Ruddlesden–Popper V2Sr3O7, +2.4% [100] uniaxial strain; PBEsol+DMFT; Sommerfeld coefficient γ 21.46 mJ/(mol K²)
Sn3RhBa3 (space group No. 12); r2SCAN; energy above hull (E_hull) 64 meV/atom; cohesive energy 3.76 eV per atom; electronic density of states at the Fermi level N(EF) 0.42 per eV per atom; band-structure Sommerfeld coefficient γ_band 7.00 mJ/(mol K²); calculated density 6.04 g/cc; E_form (SOC) -0.710 eV per atom